Calculated properties

Compound & Symmetry & System & Theory & Frequency ω at which the normalized cumulative κL of 100 nm grains reaches 50% [cm⁻¹] & Frequency ω at which the normalized cumulative κL of 100 nm grains reaches 90% [cm⁻¹] \\
\hline
Zn3(AsO4)2 & P21/c & for T = 300 K & r²SCAN & 56 & 223 \\